DFT results

| Compound | Method | Unit cell volume (Z = 4) [Å³] |
|---|---|---|
| Mn₂SiO₄ olivine | r2SCAN+U | 325.6 |